- tetragonal Ac5RuS4 (#87): r2SCAN unit cell volume (20 atoms) 581.8 Å³
- orthorhombic Li2Tl (#63): r2SCAN unit cell volume 227.4 Å³, number of formula units Z 4
- triclinic C20H20F4N8O10 (#2): r²SCAN+rVV10 unit cell volume (62 atoms) 561.7 Å³
- triclinic FeO4Zr (#1): r²SCAN+U unit cell volume (Z = 12) 877.7 Å³, volume per atom 12.19 Å³
- K3Ir2Zn7 (I4/mmm): r²SCAN+rVV10 unit cell volume 616.8 Å³, number of atoms in the cell 24
- trigonal Ag2LaSb2Sr (#164): PBEsol unit cell volume 160.4 Å³, number of atoms in the cell 6, volume per atom 26.73 Å³
- rock salt BP: SevenNet-l3i5 (machine-learned potential) unit cell volume 85.25 Å³, number of formula units Z 4, volume per atom 10.66 Å³
- CsInTi2O6 (P4/mmm): SevenNet-l3i5 (machine-learned potential) unit cell volume 125.1 Å³, number of atoms in the cell 10
- monoclinic Cd3MgS2Te4Zn2 (#8): HSE06 unit cell volume 702.3 Å³, number of formula units Z 2
- tetragonal CdLiO4P (#82): PBEsol unit cell volume 184.9 Å³, number of atoms in the cell 14
- cubic Mo3Ta (#225): r2SCAN unit cell volume (16 atoms) 257.9 Å³
- rhombohedral As3SSbTe5 (#160): rev-vdW-DF2 unit cell volume (hexagonal axes, 30 atoms) 824.2 Å³
- tetragonal Ni4PtTi5 (#123): PBEsol unit cell volume (10 atoms) 134.7 Å³
- V2GaC (P63/mmc): HSE06 unit cell volume 92.63 Å³, number of atoms in the cell 8
- ZnAlSbTe (Pmn21): r²SCANh unit cell volume 231.3 Å³, number of atoms in the cell 8, volume per atom 28.91 Å³
- cubic Cu4RhTi (#216): PBEsol unit cell volume 295.9 Å³, number of atoms in the cell 24, volume per atom 12.33 Å³
- trigonal MgO3Zn2 (#156): PBE unit cell volume 73.90 Å³, number of formula units Z 1, volume per atom 12.32 Å³
- monoclinic CuMnO2: HSE06+D3 unit cell volume (Z = 2) 90.24 Å³
- CaSnTi2O6 (Pmm2): PBEsol unit cell volume 129.0 Å³, number of atoms in the cell 10, volume per atom 12.90 Å³
- tetragonal HfMg2O6Zr (#123): PBE unit cell volume (10 atoms) 137.3 Å³
- monoclinic AsIS (#14): HSE06+D3 unit cell volume 323.3 Å³, number of atoms in the cell 12, volume per atom 26.94 Å³
- monoclinic GaInNb4 (#12): MACE-MPA-0 (machine-learned potential) unit cell volume 220.0 Å³, number of atoms in the cell 12, volume per atom 18.33 Å³
- orthorhombic MoO4Rb3 (#62): r²SCAN+U unit cell volume 667.8 Å³, number of formula units Z 4, volume per atom 20.87 Å³
- D024 Pd3Zr: vdW-DF2 unit cell volume 284.6 Å³, number of atoms in the cell 16
- monoclinic LiO4Re (#12): r2SCAN unit cell volume 655.2 Å³, number of atoms in the cell 48, volume per atom 13.65 Å³
- monoclinic C3H5KO4 (#14): r²SCAN+rVV10 unit cell volume (52 atoms) 502.3 Å³
- monoclinic F9MoOSb (#14): r²SCAN+rVV10 unit cell volume (Z = 4) 678.2 Å³
- InBi3Te3 (R3m): optB88-vdW unit cell volume (hexagonal axes) 739.7 Å³, number of formula units Z 3
- monoclinic Ag2CdS2Se2Sn (#7): r²SCAN+rVV10 unit cell volume (16 atoms) 413.3 Å³
- tetragonal Cl2CuFK (#140): r²SCAN+U unit cell volume 405.2 Å³, number of atoms in the cell 20, volume per atom 20.26 Å³
- tetragonal AlCu2GaS4 (#121): LDA unit cell volume 284.6 Å³, number of formula units Z 2
- trigonal As2CdO6 (#162): HSE06 unit cell volume 99.54 Å³, number of formula units Z 1